{"formula": "Ca₂Ir₂O₇(1 1 1) surface", "sg": "No. 227", "xc": "r2SCAN", "r²SCAN adsorption energy of H [eV]": -3.066, "r²SCAN adsorption energy of CO [eV]": -3.84, "atomic hydrogen adsorption energy minus CO adsorption energy from the r²SCAN meta-GGA [eV]": 0.77}
{"formula": "Pr₂Mo₂C₃(0 1 1) surface", "sg": "No. 14", "xc": "r2SCAN", "r²SCAN adsorption energy of H [eV]": -1.18, "r²SCAN adsorption energy of OH [eV]": -2.529, "atomic hydrogen adsorption energy minus OH adsorption energy from the r²SCAN meta-GGA [eV]": 1.35}